## Fe4O2(O3)(AsO4)3(O2)2 (space group Cmm2)
r²SCAN+U results
magnetic moment: 0.00 μB/formula unit

## α-TiPt
rev-vdW-DF2 results
magnetic moment: 0.00 μB/formula unit

## BaLaAlTiO6 (space group P4mm)
DFT-r2SCAN results
magnetic moment: 0.00 μB/formula unit

## KICl (space group I4/mmm)
DFT-r2SCAN results
magnetic moment: 0.00 μB/formula unit

## hexagonal niobium vanadium sulfide NbVS4 (space group P-6m2, #187)
PBE+D3(BJ) results
remark: another spin order may be lower
magnetic moment: 0.96 μB/formula unit

## cubic scandium vanadium oxide Sc3VO6 (space group Ia-3, #206)
r²SCAN+U+rVV10 results
magnetic moment: 0.00 μB/formula unit

## hexagonal LaCo2In9 intermetallic (space group P6/mmm, #191)
DFT-r2SCAN results
magnetic moment: 0.00 μB/formula unit

## tetragonal neodymium copper oxide Nd2CuO4 (space group I4/mmm, #139)
DFT-PBEsol results
remark: other calculations of this phase find no net moment
magnetic moment: 5.61 μB/formula unit

## monoclinic bismuth manganese selenide BiMnSe3 (space group P21/m, #11)
DFT-PBEsol results
magnetic moment: 2.96 μB/formula unit

## monoclinic SrLaZnTaO6 (space group Pc, #7)
DFT-HSE06 results
magnetic moment: 0.00 μB/formula unit

## triclinic lithium barium aluminum nitride LiBaAl3N4 (space group P-1, #2)
DFT-HSE06 results
magnetic moment: 0.00 μB/formula unit

## TiO2(H)
DFT-r2SCAN results
magnetic moment: 0.00 μB/formula unit

## triclinic sodium cobalt oxide Na2Co5O10 (space group P1, #1)
r²SCAN+U+rVV10 results
magnetic moment: 0.00 μB/formula unit

## monoclinic Hg5Cd5Te2S8 (space group P21, #4)
DFT-r2SCAN results
magnetic moment: 0.00 μB/formula unit

## hexagonal gadolinium nickel arsenide GdNi6As4 (space group P-6m2, #187)
PBE+U results
remark: another spin order may be lower
magnetic moment: 7.12 μB/formula unit

## monoclinic CoInNi4 intermetallic (space group Pm, #6)
DFT-PBEsol results
remark: another spin order may be lower
magnetic moment: 3.12 μB/formula unit

## trigonal lithium hydride Li4H3 (space group P-3m1, #164)
rev-vdW-DF2 results
magnetic moment: 0.00 μB/formula unit

## rhombohedral nickel aluminum oxide NiAlO3 (space group R3, #146)
r²SCAN+rVV10 results
magnetic moment: 1.0 μB/formula unit

## orthorhombic Fe2Co3MnNi2 intermetallic (space group Pmmm, #47)
DFT (LDA) results
remark: another spin order may be lower
magnetic moment: 12.48 μB/formula unit

## tetragonal Be2SeS (space group I-42d, #122)
r²SCAN+rVV10 results
magnetic moment: 0.00 μB/formula unit

## tetragonal copper antimonide Cu7Sb (space group P4/mmm, #123)
DFT-r2SCAN results
magnetic moment: 0.00 μB/formula unit

## tetragonal lanthanum bismuth iron oxide LaBiFe2O6 (space group P4/mmm, #123)
DFT-r2SCAN results
remark: another spin order may be lower
magnetic moment: 7.50 μB/formula unit

## KLiCa2(PO4)2 (space group P-3)
DFT-r2SCAN results
magnetic moment: 0.00 μB/formula unit

## FeInHf2O6 (space group P21/c)
r²SCAN+U results
magnetic moment: 0.00 μB/formula unit

## triclinic LuSc7Cr8Te8O48 (space group P-1, #2)
r²SCAN+U results
magnetic moment: 0.00 μB/formula unit

## trigonal barium calcium vanadium oxide Ba9Ca17VO27 (space group P3m1, #156)
r²SCAN0 results
remark: the magnetic order is undecided
magnetic moment: 3.00 μB/formula unit

## trigonal VSSe (space group P3m1, #156)
HISS results
magnetic moment: 1.00 μB/formula unit

## PtIn16Sb15 (space group I-4m2)
DFT-r2SCAN results
magnetic moment: 0.00 μB/formula unit

## orthorhombic Bi2ZnB2O7 (space group Pba2, #32)
DFT-r2SCAN results
magnetic moment: 0.00 μB/formula unit

## orthorhombic TiCo3CuAl intermetallic (space group Amm2, #38)
DFT-r2SCAN results
remark: another spin order may be lower
magnetic moment: 3.70 μB/formula unit

## cubic Na3AsTe3 (space group P213, #198)
r²SCAN+rVV10 results
magnetic moment: 0.00 μB/formula unit

## C8H8Cl2CoN2S2 (space group C2/c)
r²SCAN+rVV10 results
magnetic moment: 3.00 μB/formula unit